| Formula | Symmetry | Case | Theory | Result |
|---|---|---|---|---|
| C$_{15}$H$_{13}$ClN$_{2}$O$_{2}$ | P-1, #2 | - | r2SCAN+rVV10 | minimum hydrogen–nitrogen bond distance d$_{min}$ 1.03 angstrom; minimum carbon–hydrogen bond distance d$_{min}$ 1.08 angstrom; minimum carbon–oxygen bond distance d$_{min}$ 1.23 angstrom; minimum carbon–nitrogen bond distance d$_{min}$ 1.29 angstrom; nearest-neighbour C–C distance 1.39 angstrom; minimum carbon–chlorine bond distance d$_{min}$ 1.74 angstrom |
| K2Ni2USe4 | P-1 | - | r²SCAN | Ni 3d projected DOS at the Fermi level (states/eV per Ni atom) 0.51; U 6d projected DOS at the Fermi level (states/eV per U atom) 0.13; U 5f projected DOS at the Fermi level (states/eV per U atom) 0.88; Se 4p projected DOS at the Fermi level (states/eV per Se atom) 0.053 |
| Ra2Cu(PO4)2 | C2/m | - | r²SCAN | theoretical E$_{g}$ 1.88 eV |
| TiPdPt$_{6}$ | P4/mmm, #123 | - | r²SCAN | stiffness coefficient c$_{11}$ 385 GPa; stiffness coefficient c$_{12}$ 162 GPa; stiffness coefficient c$_{13}$ 211 GPa; stiffness coefficient c$_{33}$ 351 GPa; stiffness coefficient c$_{44}$ 113 GPa; stiffness coefficient c$_{66}$ 72.5 GPa |
| AgGaTeSe | Cc, #9 | vacant selenium site, in the growth that favours it most | r2SCAN+rVV10 with HSE06 band edges | formation energy in the +2 charge state with the Fermi level at the valence band maximum 1.66 eV; formation energy in the +1 charge state with the Fermi level at the valence band maximum 2.44 eV; formation energy in the 0 charge state with the Fermi level at the valence band maximum 2.14 eV; formation energy in the -1 charge state with the Fermi level at the valence band maximum 2.58 eV; formation energy in the -2 charge state with the Fermi level at the valence band maximum 3.67 eV |
| MgCd$_{4}$Se$_{5}$ | I-4, #82 | - | the study of doping limits (r2SCAN+rVV10, against HSE06's band edges) | n-type Fermi-level limit below E$_{C}$ -0.67 eV; p-type Fermi-level pinning energy above the valence-band maximum 0.05 eV; higher of the two doping limits, each measured into the gap from its band edge 0.05 eV |
| zincblende ZnS | F-43m, #216 | germanium incorporated on the sulfur sublattice | HSE | emission linewidth at room temperature for hole capture by the -1 charge state 0.39 eV |
| CaAc$_{2}$CoO$_{6}$ | P2$_{1}$/c, #14 | - | r2SCAN+U | hull distance 18 meV/atom; density 8.09 g/cc; formation energy with SOC -2.866 eV/atom |